Simulation summary

Boltzmann equation in the hybrid HSE06 gives delafossite copper scandium oxide (#166) (temperature: 300) a κ$_L$,max/κ$_L$,min at room temperature (HSE06, BTE) of 1.85, an average phonon linewidth as a percentage of frequency at room temperature from a BTE calculation at the HSE06 level of 1.18 % and a relative weight of the Wigner coherence term in κ$_{lat}$ at room temperature (BTE with the HSE06 hybrid functional) of 0.46 %.

Boltzmann equation in the hybrid HSE06 gives CrVO4-type titanium(III) orthophosphate (remark: without scattering by spins) a κ$_L$,max/κ$_L$,min at room temperature (HSE06, BTE) of 1.40, a smallest eigenvalue of κ$_{lat}$ (HSE06, phonon BTE, T = 300 K) of 13.72 W m⁻¹ K⁻¹ and a mean phonon thermal conductivity at room temperature from Boltzmann transport with the HSE06 hybrid functional of 15.83 W m⁻¹ K⁻¹.

Boltzmann equation in the hybrid HSE06 predicts that normal spinel manganese gallium oxide (remark: without scattering by spins) has a κ$_L$,max/κ$_L$,min at room temperature (HSE06, BTE) of 1.00, a smallest eigenvalue of κ$_{lat}$ (HSE06, phonon BTE, T = 300 K) of 16.38 W m⁻¹ K⁻¹ and a directionally averaged HSE06 κ$_L$ at room temperature of 16.38 W m⁻¹ K⁻¹.